Computed values

r²SCAN predicts that rhombohedral La₂IrAu (No. 166) has a resistivity times mean free path along worst axis of 29.6 ×10⁻¹⁶ Ω m².
r²SCAN gives tetragonal LiThAlSi₂ (No. 119) a states at the Fermi level per eV per atom of its element (Th 6d) of 0.50, a states at the Fermi level per eV per atom of its element (Th 5f) of 0.32, a states at the Fermi level per eV per atom of its element (Al 3p) of 0.14 and a states at the Fermi level per eV per atom of its element (Si 3p) of 0.19.
r²SCAN+U predicts that monoclinic CuMgMn₃O₈ (No. 12) has a hole mass (at 27° from the normal to the ab plane) of 1.4 m_e, a hole mass (along b) of 3.2 m_e and a hole mass (at 6° from [10−1]) of 18 m_e.
r²SCAN gives hexagonal Tc₃N (No. 194) a volume of 11.9 Å³ per atom.
r²SCAN predicts that the (021) face of orthorhombic FeIr₂ (No. 63) (outermost layer Fe, subsurface Ir) has a work function of 4.43 eV.
MACE-MPA-0 (machine-learned potential) gives Ca7As3O2 (I4/mmm) a shear modulus (Hill average) of 34.77 GPa, a Young's modulus (Hill average) of 83.76 GPa, an elastic constant C11 of 105.4 GPa, an elastic constant C12 of 18.87 GPa, an elastic constant C13 of 23.69 GPa and an elastic constant C33 of 83.62 GPa.
r²SCAN predicts that orthorhombic LaYRu₂Co₂B₄ (No. 21) (ε_[100] = -0.75%, uniaxial) has a lowest optical phonon at the zone centre (negative if imaginary) of 108.8 cm⁻¹.
r²SCAN+U predicts that the (10-11) surface of Sr3Cr2MoO9 (P-3m1) (ending in CrO2 over SrO and MoO2, from the bulk band edges) has a surface ionization energy of 4.91 eV.
r²SCAN+rVV10 gives rhombohedral Ca₂RhP (No. 160) a wavelength (dip in reflectance) of 520 nm and a reflectance (dip in reflectance) of 34 %.
r²SCAN+rVV10 gives the rhombohedral NaInS₂(101̄4)/rhombohedral CaSnO₃(101̄4) interface a work of separation of 0.95 J/m², a shortest distance across of 2.16 Å and an interface dipole of -0.05 eV.
r²SCAN predicts that MnNb4C2S4 (P2/m) has a formation energy of -1.05 eV per atom.
r²SCAN with spin–orbit coupling gives Ba2CaO2Cl2 (I4/mmm) a valence spin splitting of 0.00 meV, a valence spin splitting coefficient α of 0.00 eV Å, a conduction spin splitting of 0.00 meV and a conduction spin splitting coefficient α of 0.00 eV Å.
r²SCAN gives hexagonal CaAu₄Zn₆ (No. 187) an elastic constant (C11) of 112 GPa, an elastic constant (C12) of 92.7 GPa, an elastic constant (C13) of 86.5 GPa, an elastic constant (C33) of 127 GPa and an elastic constant (C44) of 15.9 GPa.
rMS-RPBEl predicts that Ga substituting for Si in CsCl-type CoSi (Pm-3m) (1 in 16) has a density of states within about 0.4 eV of the Fermi level of 0.465 states/eV per atom, a spin polarisation near the Fermi level of -55.56 %, a net spin moment of the cell of 14.31 μB and a largest spin moment on one atom of 0.909 μB.
r²SCAN predicts that monoclinic Ca₃RuO₆ (No. 14) (evaluated at temperature T = 300 K) has a lattice thermal conductivity (a) of 3.0 W/(m K), a lattice thermal conductivity (b) of 2.8 W/(m K) and a lattice thermal conductivity (c) of 3.2 W/(m K).
PET-OMAD-S (machine-learned potential) gives a neutral vacancy on the zirconium sublattice (VZr) in trigonal HfZrAsP (No. 164) (32-atom simulation cell, with respect to the elemental phases) a formation energy of 3.76 eV.
r²SCAN+U predicts that Li4CrPaO6 (C2) has a mean electron effective mass of 35.00 electron masses.
r²SCAN+rVV10 gives the cubic AlP(110)/tetragonal SnO₂(110) interface a work of separation of 1.81 J/m², a shortest distance across of 1.68 Å and an interface dipole of -0.880 eV.
r²SCAN+rVV10 predicts that the cubic K₃AuO(110)/hexagonal MgTe(112̄0) interface has a work of separation of 0.489 J/m², a shortest distance across of 1.85 Å and an interface dipole of -2.09 eV.
r²SCAN gives monoclinic RbK₃Zn₂As₂H₂ (No. 6) a lowest optical phonon at the zone centre (negative if imaginary) of 49.37 cm⁻¹, a mean electronic relative permittivity of 5.159 and a long-wavelength refractive index (mean over directions) of 2.271.
GGA-PBEsol gives Nb4Rh (R-3m) a resistivity at 300 K of 22.9 μΩ cm.
r²SCAN+rVV10 gives tetragonal Ca₄GeSe₅ (No. 79) (remark: without LO-TO splitting) a highest zone-center phonon frequency of 213 cm⁻¹.
r²SCAN with HSE06 band edges gives nitrogen on the oxygen site (NO) in monoclinic lithium hexatitanate (Li₂Ti₆O₁₃) (No. 12) (4i Wyckoff site with reduced coordinates (0.3, 0, 0.57)) (remark: further charges may be stable) a zero phonon line (electron capture at charge 0) of 2.99 eV, a relaxation energy (electron capture at charge 0) of 1.19 eV, a mean phonon energy (electron capture at charge 0) of 64 meV, a lower bound on the Huang Rhys factor (electron capture at charge 0) of 18.7 and an emission peak if radiative (electron capture at charge 0) of 1.80 eV.
r²SCAN gives the (103) face of Ruddlesden-Popper Sr₃Fe₂O₇ (outermost layer a half layer of FeO, subsurface a half layer of Sr, O, a half layer of FeO and O) a moment within spheres of topmost atoms (Fe) of 3.56 μB.
r²SCAN gives trigonal LiCaPt₂Si₂ (No. 164) a wavelength (dip in reflectance) of 670 nm and a reflectance (dip in reflectance) of 65 %.
r²SCAN gives tetragonal LuAg₄ (No. 87) a colour CIELAB (L*) of 84, a colour CIELAB (a*) of -1, a colour CIELAB (b*) of 6 and a colour CIELAB (C*) of 6.
GGA-PBEsol gives hexagonal TaCr₂AlC₂ (No. 194) a volume of 11.2 Å³ per atom.
PBEsol+D3(BJ) predicts that tetragonal NaH₂N (No. 113) has a lowest optical phonon at the zone centre (negative if imaginary) of 158.3 cm⁻¹.
r²SCAN+rVV10 with HSE06 band edges gives R-3m LiCoO2(0001) on I4/mmm RbAgO(101) a valence offset (film less substrate) of 0.27 eV and a conduction offset (film less substrate) of 1.65 eV.
r²SCAN gives hexagonal Sc₃P₂Se (No. 194) a mean Bader basin volume (Sc) of 10.8 Å³, a mean Bader basin volume (P) of 27.2 Å³ and a mean Bader basin volume (Se) of 29.4 Å³.
r²SCAN gives orthorhombic MgTiN₂ (No. 62) (evaluated at temperature T = 600 K) a frequency below which heat is carried in 100 nm grains (50%) of 141 cm-1 and a frequency below which heat is carried in 100 nm grains (90%) of 354 cm-1.
HSE06 with spin–orbit coupling gives electrons in rhombohedral HfZnPN (No. 166) a Seebeck coefficient at 600 K (doping 1e+18 per cm³) of -639 μV/K, a Seebeck coefficient at 600 K (doping 1e+19 per cm³) of -446 μV/K, a Seebeck coefficient at 600 K (doping 1e+20 per cm³) of -250 μV/K and a Seebeck coefficient at 600 K (doping 1e+21 per cm³) of -73 μV/K.